* Ba2MnSbO6 in Fm-3m: DFT-r2SCAN magnetic Curie temperature 390 K, magnetic transition temperature (MFA) 507 K, Θ_CW 507 K, width of the magnon spectrum 97 meV
* Li3SrPd in I4mm: DFT-r2SCAN net magnetic moment μ 0.00 μB/atom
* C2H14N2O16P4Sc2 in P2/c: r2SCAN+rVV10 convex hull distance ΔE_hull 28 meV/atom, E_coh 4.88 eV per atom, crystal density 2.44 g/cc
* MgGa2SnN4 in P-421c, (101) surface plane: DFT-r2SCAN valence band maximum below the vacuum level 5.18 eV
* AlSbO4 (aluminum antimonate) in Cmmm: DFT-r2SCAN density of states effective mass for electrons 0.32 mₑ, effective density of states for electrons at T = 300 K 4.5e+18 cm⁻³, energy separation to the next conduction band 3.59 eV, m_h 1.4 mₑ, hole DOS mass m_dh 1.4 mₑ, N_v at 300 K 4e+19 cm⁻³
* Zr7O11N2 in P1: DFT-r2SCAN convex hull distance ΔE_hull 36 meV/atom, E_coh 7.40 eV per atom, crystal density 5.96 g/cc
* LaAu2ZnGa2 in P-3m1: DFT-r2SCAN NN Au–Ga separation 2.56 Å, NN Au–Zn separation 2.82 Å, NN La–Ga separation 3.23 Å
* LuCo(CO3)2 in R-3: r2SCAN+U V/N 10.7 Å³/atom
* NaBa2OsO6 in Fm-3m, (100) surface plane, terminated by O over 2 Ba and, on the other side, terminated by NaOsO4 over O: DFT-r2SCAN mean surface energy γ 0.96 J/m^2, mean direction-averaged surface stress (tensile positive) 0.6 N/m
* WMo2VTe8 in P3m1, neutral molybdenum vacancy (Vac_Mo) (site 1 of 2), 36-atom simulation cell: PBEsol+DMFT largest local d moment surviving at long times in the paramagnet 0.784 μB, max. d-shell μ_inst 2.013 μB
* Y2PdCuGa4 in Amm2: DFT-r2SCAN real part of the relative permittivity at 633 nm -1.8, absorptive part ε_2 of the complex permittivity for 633 nm light 23
* ZrO2 (zirconia) in P42/nmc, iron interstitial defect (Fe_i): r2SCAN with HSE06 band edges (remark: further charges may be stable) no. of unpaired electrons for defect charge +4 2, no. of unpaired electrons for defect charge +3 1, no. of unpaired electrons for defect charge +1 3, no. of unpaired electrons for defect charge 0 2